According to PET-OMAD-S (machine-learned potential), Hf2N2S (I4/mmm) has an E_f of -1.7 eV/atom.
At the r2SCAN level, Y3CoGa3Sn2 (P-62m) shows a Co-site μ_spin magnitude (incl. SOC) of 0.83 Bohr magnetons and a total spin magnetic moment with spin-orbit coupling of 0.55 μB per formula unit.
At the r2SCAN level, LiPdPSe4 (I4/mcm) shows an electric field gradient Vzz at Se of 38.1 ×10²¹ V/m² and an electric field gradient asymmetry η at the selenium nucleus of 0.84.
According to SOGGA11, W2GaP (P4mm) has an E_f of -0.1 eV/atom.